Computed values

Calculations on Ba2MgAsP (Cmc21) with r2SCAN meta-GGA yield a ΔHf of -1.23 eV per atom. Calculations on a BiCrFO4(1 1 0) slab (C2/m, No. 12) (top layer F, then O, from the bulk band edges) with HSE06 hybrid DFT yield a valence band maximum below the vacuum level of 8.76 eV. Calculations on K4PoSe (P4/mmm, No. 123) with r²SCAN+rVV10 yield a dNN(K–Se) of 3.37 angstrom and a dNN(K–Po) of 3.53 angstrom. Calculations on substitutional Hg on the Au site in AuLa2Ni4Sb3 (P-4m2, No. 115) (1 in 4) with HSE06 hybrid DFT yield a substitution energy of 0.26 eV. Calculations on N2NbTa (Pmm2, No. 25) with PET-MAD-S 1.6 (machine-learned potential) yield a Hill shear modulus of 225.2 GPa, a Hill Young's modulus EH of 535.3 GPa, a ν (Hill average) of 0.189, a longitudinal wave speed cL in a polycrystal of 7.124 km s⁻¹, a transverse acoustic velocity vT in polycrystalline form of 4.414 km s⁻¹ and a Debye temperature derived from elastic moduli of 654.7 K. Calculations on a B5N4P(1 0 0) slab (I-4, No. 82) (12.1 Å film) with HSE06 hybrid DFT yield a calculated Eg^dir of 1.595 eV. Calculations on a Sr self-interstitial in Bi3NSr5 (I4/mcm, No. 140) with the study of a defect in DD-RSH-CAM (in r²SCAN+rVV10's lattice) yield a DD-RSH-CAM donor transition level below the conduction band minimum of 0.17 eV and a deepest defect level from the nearest band edge (DD-RSH-CAM) of 0.32 eV. Calculations on NaNiO4Pd (Imma, No. 74) with r²SCAN+U yield a NV (300 K) of 1.7e+20 cm⁻³, a VB1–VB2 splitting in the spin channel of the VBM of 0.00 eV and an energy separation between the spin-up and spin-down valence-band maxima of 0.52 eV. Calculations on Cu2GeS3 (Imm2, No. 44) with r²SCAN+SOC (remark: The undoped crystal's own electrons and holes change the coefficient by 10 μV/K or more up to 10²⁰ per cm³ at 300 K, up to 10²⁰ at 600 K and up to 10²¹ at 900 K, and the second set's often at heavier doping and lower temperature too. Those values, of which some even have their sign reversed, hang on the overlap, and on giving electrons and holes the same relaxation time. r2SCAN can close a real gap. HSE06 gives these bands a gap of 0.65 eV) yield an intrinsic Seebeck coefficient at 300 K with DOS scattering of -67 μV K⁻¹, an intrinsic Seebeck coefficient at 600 K with DOS scattering of -59 μV K⁻¹ and an intrinsic Seebeck coefficient at 900 K with DOS scattering of -58 μV K⁻¹. With optB88-vdW, we obtain for Sc4BiSb3Se4 (I4mm) (remark: doubtful: it includes the strain energy of another functional's geometry) a ΔHf of -1.11 eV per atom. Calculations on CdI2-type Se2Zr with r2SCAN meta-GGA yield a hole Fröhlich mass of 1.2 m0 and a Fröhlich effective mass for electrons of 0.65 m0. With r2SCAN meta-GGA, we obtain for Ca2Mg6Sn3 (P-62m, No. 189) an interband part of Im ε(ω) at a photon energy of 0.5 eV of 28, an interband part of Im ε(ω) at a photon energy of 0.75 eV of 24, an interband part of Im ε(ω) at a photon energy of 1 eV of 10, an interband part of Im ε(ω) at a photon energy of 1.25 eV of 14, an interband part of Im ε(ω) at a photon energy of 1.5 eV of 25 and an interband part of Im ε(ω) at a photon energy of 2 eV of 26. Calculations on AlAsIn2P2 (P2, No. 3) with r²SCAN+rVV10 yield a D_calc of 4.46 g/cm³, a signed distance to the hull of all other phases (positive above) of 17 meV per atom and an E_coh per atom of 3.66 eV per atom. With r²SCAN+U, we obtain for Cs2FeO4 (Pnma) a vibrational Helmholtz free energy at 50 K of 52 meV per atom, a vibrational Helmholtz free energy at 100 K of 47 meV per atom, a vibrational Helmholtz free energy at 200 K of 26 meV per atom, a vibrational Helmholtz free energy at 298 K of -4 meV per atom, a vibrational Helmholtz free energy at 600 K of -134 meV per atom and a vibrational Helmholtz free energy at 1000 K of -362 meV per atom. With r2SCAN meta-GGA, we obtain for Ga4O8Si (C2/m, No. 12) a ΔHf of -2.24 eV per atom. With r2SCAN meta-GGA, we obtain for Sc4SnGeN (Cmcm) a total spin magnetic moment with spin-orbit coupling of 0.75 μB per formula unit.